DFT results

According to r²SCAN+rVV10, amorphous Nb50Ta50 oxide (remark: a learned potential made the glass) has a harmonic vibrational heat capacity per unit mass at 100 K of 0.154 J/(g K), a harmonic vibrational heat capacity per unit mass at 150 K of 0.229 J/(g K), a harmonic vibrational heat capacity per unit mass at 200 K of 0.288 J/(g K), a harmonic vibrational heat capacity per unit mass at 250 K of 0.331 J/(g K), a harmonic vibrational heat capacity per unit mass at 300 K of 0.364 J/(g K) and a harmonic vibrational heat capacity per unit mass at 400 K of 0.408 J/(g K).
According to r²SCAN+rVV10 and PBEsol+U, MnSnS4 (P2/m) has an ε_∞ of 14.0, an ionic dielectric constant ε_ion of 7.05, a refractive index n of 3.75, a birefringence Δn of 1.107, a sub-bandgap reflectance of 0.335 and an electronic polarizability volume of 24.1 Å³ per formula unit.
At the r²SCAN+rVV10 with HSE06 band edges level, an arsenic-on-tellurium substitution in pyrite-type MgTe2 (optimal growth conditions for forming the defect) shows a formation energy E_f of the defect with charge 0 for a Fermi level at the top of the valence band of 1.65 eV and a formation energy E_f of the defect with charge -1 for a Fermi level at the top of the valence band of 1.70 eV.
At the r2SCAN level, Y3Rh9In3Si2 (P-62m) shows a C11 of 230 GPa, a C12 of 96.7 GPa, a C13 of 140 GPa, a C33 of 213 GPa and a C44 of 83.2 GPa.
According to r2SCAN, AgAu4Sn3 (#25) (+1% [001] uniaxial strain) has a d_max from Ag to its first coordination shell of 2.838 Å and an average transverse strain of -0.427 %.
At the SevenNet-l3i5 (machine-learned potential) level, AsGa2In5P6 (#160) shows a lowest Γ-point phonon frequency excluding acoustic modes (imaginary reported as negative) of 34.07 cm-1.
According to r²SCAN+U, Cu2NaO2 (#62) has a number of 3d electrons per copper atom in filled states of 9.5, a barycentre of the filled part of the Cu 3d band referenced to the valence band edge E_v of -3.39 eV, a number of 2p electrons per oxygen atom in filled states of 5.2 and a barycentre of the filled part of the O 2p band referenced to the valence band edge E_v of -3.51 eV.
According to HSE06 + SOC, the Sn0.125Si0.875/Ge0.5Si0.5 heterojunction, (001) orientation, at the in-plane lattice constant of Ge0.5Si0.5 has a conduction-band offset (second layer minus the first layer) of 0.162 eV, a valence-band offset (first layer minus the second layer) of -0.037 eV, a calculated band gap of the first layer of 0.844 eV and a calculated band gap of the second layer of 0.968 eV.